DFT results

- NaGa3 (Fm-3m, #225): PBE+D3+SOC conventional cell volume (16 atoms) 308.0 Å³
- Li2In3 (P4/mmm): r2SCAN conventional cell volume 419.8 Å³, number of atoms in the cell 20
- Y2WO6 (Ccce): PBEsol conventional cell volume 454.9 Å³, number of formula units Z 4
- KBiSTe (P21/m): HSE06 conventional cell volume (8 atoms) 255.9 Å³, volume per atom 31.99 Å³
- Th4AlGe (I422, #97): r2SCAN conventional cell volume (Z = 2) 337.2 Å³
- Ba2SeS2 (C2/m, #12): r2SCAN conventional cell volume 313.3 Å³, number of atoms in the cell 10
- CuNiO2 (I4122): r2SCAN conventional cell volume 162.9 Å³, number of formula units Z 4, volume per atom 10.18 Å³
- Cs2BiF6 (P-3m1, #164): SevenNet-0 (machine-learned potential) conventional cell volume 200.3 Å³, number of formula units Z 1, volume per atom 22.25 Å³
- BiInTe (Pnma, #62): optB88-vdW conventional cell volume 426.7 Å³, number of atoms in the cell 12
- CsAgSnBr4 (P2_1/m, #11): r2SCAN+rVV10 conventional cell volume (Z = 2) 473.1 Å³
- ZrTeSe (P3m1, #156): r2SCAN+D4 conventional cell volume (3 atoms) 86.67 Å³
- BeSO4 (I-4, #82): r2SCAN+rVV10 conventional cell volume 134.8 Å³, number of atoms in the cell 12, volume per atom 11.23 Å³
- vacancy-ordered double perovskite Cs2SnBr6: PBEsol+D3(BJ)-ATM conventional cell volume (Z = 4) 1167 Å³
- Ta6VPd (I4/mmm, #139): r2SCAN conventional cell volume 273.0 Å³, number of atoms in the cell 16
- Sb2S3 (R-3m): PBE+D3(BJ) conventional cell volume (hexagonal axes, 15 atoms) 354.1 Å³
- Mg2In3GaO8 (R-3m): PBEsol conventional cell volume (hexagonal axes) 513.2 Å³, number of formula units Z 3
- CuGa3As2Se2 (P-4m2, #115): rev-vdW-DF2 conventional cell volume 182.9 Å³, number of atoms in the cell 8
- YGa4AlN6 (P3m1, #156): PET-MAD-S 1.6 (machine-learned potential) conventional cell volume 146.9 Å³, number of formula units Z 1
- Cs3Co2Fe2O8 (P1, #1): r2SCAN+U conventional cell volume (Z = 1) 286.6 Å³
- BaRhSn (P4/nmm, #129): r2SCAN conventional cell volume (Z = 2) 174.8 Å³, volume per atom 29.14 Å³
- AcPaO4 (R-3m): r2SCAN conventional cell volume (hexagonal axes) 268.2 Å³, number of atoms in the cell 18
- VTiSiGe3 (C2, #5): r2SCAN conventional cell volume (12 atoms) 175.5 Å³
- Lu3PdNi2 (P4/mmm, #123): PBEsol conventional cell volume (6 atoms) 107.6 Å³
- Sc2Au3Zn5 (Cmc2_1, #36): r2SCAN conventional cell volume 689.6 Å³, number of formula units Z 4
- CeNi2Al3 (P6/mmm, #191): optB88-vdW conventional cell volume 97.74 Å³, number of formula units Z 1
- AcCl3 (P6_3/m, #176): PBEsol conventional cell volume (Z = 2) 225.1 Å³, volume per atom 28.14 Å³
- MnGeS3 (P21/m): r2SCAN+rVV10 conventional cell volume 587.4 Å³, number of formula units Z 6, volume per atom 19.58 Å³
- TaCo (C2, #5): r2SCAN conventional cell volume (52 atoms) 732.2 Å³, volume per atom 14.08 Å³
- Ca3RhP2 (Pnma): r2SCAN conventional cell volume (Z = 4) 535.9 Å³
- Na2Pt3Sb (R-3m, #166): r2SCAN conventional cell volume (hexagonal axes, Z = 3) 341.3 Å³
- Ni2Si (Pnma, #62): r2SCAN+D3 conventional cell volume (Z = 4) 125.6 Å³
- MgZnO2 (P-6m2, #187): PET-OMat-S (machine-learned potential) conventional cell volume 46.44 Å³, number of formula units Z 1